Computed values

r2SCAN with HSE06's shift run on amorphous 71Ta2O5·29Sc2O3 (remark: a learned potential made the glass) finished: calculated Tauc gap energy E_T = 4.735 eV, RI at 633 nm = 2.097